compound & space group & system & functional & remark & result \\
\hline
Ag$_4$Au$_2$Sn$_3$ & No. 12 & - & DFT (r2SCAN) & - & imaginary part of the interband dielectric function at 0.5 eV 83; imaginary part of the interband dielectric function at 0.75 eV 57; imaginary part of the interband dielectric function at 1 eV 36; imaginary part of the interband dielectric function at 1.25 eV 25; imaginary part of the interband dielectric function at 1.5 eV 24; imaginary part of the interband dielectric function at 2 eV 21 \\
Na$_2$Tl$_2$Se$_3$ & No. 12 & - & r2SCAN+rVV10 shifted to the HSE06 gap & - & n(589 nm) at 52° from c 0.84; index of refraction at 36° to the a-axis for a wavelength of 589 nm 2.67; real part of the refractive index for E ∥ b at 589 nm 2.78 \\
Sm$_6$Co$_2$In & No. 71 & - & DFT (r2SCAN) & - & number of electrons in occupied 5d states per Sm atom 2.2; occupied Sm 5d band center relative to the Fermi level -1.41 eV; number of electrons in occupied 3d states per Co atom 7.9; occupied Co 3d band center relative to the Fermi level -1.72 eV; number of electrons in occupied 5s states per In atom 1.2; occupied In 5s band center relative to the Fermi level -5.63 eV \\
Ca8In & I4/mmm & - & DFT (r2SCAN) & - & average Bader volume per Ca atom 34.0 Å³; average Bader volume per In atom 71.3 Å³ \\
amorphous HfO$_2$ with a crystalline Hf$_3$Nb overlayer & - & - & r2SCAN with HSE06 band edges & a learned potential made the glass; doubtful & barrier height Φ$_{Bp}$ 4.233 eV \\
K2H7P3O9 & P-1 & (010) surface, ending in H over KH, from the bulk band edges & DFT (r2SCAN) & - & CBM depth below vacuum -0.62 eV \\
Li$_4$Zn(NH$_2$)$_6$ & No. 20 & - & DFT (r2SCAN) & - & vibrational contribution to the free energy at 50 K 194 meV/atom; vibrational contribution to the free energy at 100 K 193 meV/atom; vibrational contribution to the free energy at 200 K 188 meV/atom; vibrational contribution to the free energy at 298 K 178 meV/atom; vibrational contribution to the free energy at 600 K 121 meV/atom; vibrational contribution to the free energy at 1000 K 5 meV/atom \\
SrHfIrAl & No. 216 & - & BEEF-vdW & - & hole eff. mass (directional harmonic avg.) 0.334 mₑ; isotropic shear modulus μ (Hill approximation) 26.58 GPa; E$_{VRH}$ 73.63 GPa; C$_{11}$ 158.0 GPa; C$_{12}$ 81.53 GPa \\
GaSe(0001) (P6$_3$/mmc) covered by NiAs(10-10) (P6$_3$/mmc) & - & - & r2SCAN+rVV10 & - & minimum atom–atom distance between film and substrate 3.20 angstrom; interface dipole barrier 0.28 eV \\
ordered Ba$_3$Sb$_{1.5}$P$_{0.5}$ & No. 14 & - & hybrid DFT (HSE06) & - & computed minimum direct energy gap 1.37 eV; computed electronic band gap E$_g$ with SOC included 1.29 eV; computed spin-orbit-corrected direct band-gap energy 1.30 eV \\
Ba2YFeO5 & P21/c & - & r2SCAN+U & - & net magnetic moment μ 0.00 Bohr magnetons per atom \\
LiZrPt2 & Fm-3m & - & DFT (r2SCAN) & - & formation energy from the elements -0.95 eV per atom \\
K$_4$CaU$_3$O$_{12}$ & No. 229 & - & DFT (r2SCAN) & has imaginary modes & highest polar longitudinal optical phonon frequency 755 1/cm \\
BeZn$_2$SeTe$_2$ & No. 186 & - & r2SCAN+D3(BJ)-ATM & - & computed minimum vertical band gap 1.373 eV \\
HoMoNa$_2$O$_8$P & Ibca & - & DFT (r2SCAN) & - & number of electrons in occupied 2p states per O atom 4.9; occupied O 2p band center relative to the valence band maximum -1.86 eV \\
CaZn$_2$In & No. 51 & - & DFT (r2SCAN) & - & density of states at the Fermi level 0.33 per eV per atom \\
Nb$_2$IrZn & No. 47 & - & DFT (r2SCAN) & - & bulk modulus 208 GPa \\
Al$_7$BN$_8$ & No. 8 & substitutional C on the N site, site 2a at 0.42 0 0.67 & r2SCAN with HSE06 band edges & further charges may be stable & ZPL (e⁻ capture at q = 0) 3.03 eV; mean phonon energy of the q → q − 1 electron-capture transition with q = 0 89 meV; peak emission energy E$_{em}$ for electron capture at charge 0 (if radiative) 2.31 eV \\
ZrCuSi & No. 187 & - & DFT-PBEsol & - & DOS within ~0.4 eV of E$_F$ 0.556 states/eV per atom; Γ-point frequency of the computational cell's topmost phonon branch 401.6 1/cm; Drude plasma energy ħω_p along the c axis 4.465 eV; orientationally averaged ρλ figure of merit 11.66 10⁻¹⁶ Ω m²; basal-plane ρλ 11.86 10⁻¹⁶ Ω m²; ρ × λ parallel to the c axis 11.27 10⁻¹⁶ Ω m² \\
ordered Cd$_{0.5}$Zn$_{0.5}$Te & No. 122 & Te-on-Zn antisite & r2SCAN+rVV10 with HSE06 band edges & - & double acceptor level (-1/-2) above E$_v$ 1.40 eV; double acceptor level (-1/-2) below E$_c$ 0.48 eV \\
Li2CoSnO4 & C2 & - & hybrid DFT (HSE06) & - & magnitude of the largest Co magnetic moment within atomic spheres 2.60 μ_B \\
a-As$_5$Sb$_2$Te$_3$ & - & - & r2SCAN+rVV10 & a learned potential made the glass & dens. 5.57 g cm⁻³ \\
ferroelectric colemanite (CaB$_3$O$_4$(OH)$_3$·H$_2$O) & - & - & DFT (r2SCAN) & - & number of electrons in occupied 1s states per H atom 0.4; occupied H 1s band center relative to the valence band maximum -6.33 eV; number of electrons in occupied 2p states per B atom 1.1; occupied B 2p band center relative to the valence band maximum -5.12 eV; number of electrons in occupied 2p states per O atom 5.0; occupied O 2p band center relative to the valence band maximum -3.06 eV \\
Ti$_2$VPtN & No. 123 & - & DFT (r2SCAN) & - & volume dependence of the magnetic moment, ∂ln m/∂ln V 1.38; inverse volume compressibility 217 GPa \\